First-principles data

Task: estimate the DFT-r2SCAN result for Ag₄AuF₅ (#71) (remark: has imaginary modes).
Answer: most imaginary phonon frequency -14 cm-1

Q: What does r²SCAN+rVV10 give for C₁₆H₁₀CoN₁₂ (#12) (remark: has imaginary modes)?
A: The most imaginary phonon frequency is -157 cm-1, the highest phonon frequency is 3301 cm-1 and the highest longitudinal phonon frequency at gamma is 3301 cm-1.

Task: estimate the r²SCAN+U result for BaGaCr2O8 (P-3) (remark: has imaginary modes).
Answer: most imaginary phonon frequency -143 cm-1

Q: What does r²SCAN+U+rVV10 give for CoCl₂·H₂O (#33) (remark: has imaginary modes)?
A: The most imaginary phonon frequency is -23 cm-1, the highest phonon frequency is 3650 cm-1 and the highest longitudinal phonon frequency at gamma is 3650 cm-1.

Q: What does DFT-r2SCAN give for Ba₃Y₂ReO₉ (#164) (remark: has imaginary modes)?
A: The most imaginary phonon frequency is -396 cm-1.

Task: estimate the DFT-r2SCAN result for InNb2O6 (C2/m) (remark: has imaginary modes).
Answer: most imaginary phonon frequency -370 cm-1

Task: estimate the DFT-r2SCAN result for Pb4IF7 (Cmcm) (remark: has imaginary modes).
Answer: most imaginary phonon frequency -35 cm-1, highest phonon frequency 376 cm-1 and highest longitudinal phonon frequency at gamma 376 cm-1

Q: What does DFT-r2SCAN give for Nb-1212 (Sr₂GdCu₂NbO₈) (#140) (remark: has imaginary modes)?
A: The most imaginary phonon frequency is -81 cm-1 and the highest phonon frequency is 857 cm-1.

Q: What does DFT-r2SCAN give for cesium dihydrogen phosphate (CsH₂PO₄) (#11) (remark: has imaginary modes)?
A: The most imaginary phonon frequency is -778 cm-1, the highest phonon frequency is 3053 cm-1 and the highest longitudinal phonon frequency at gamma is 3043 cm-1.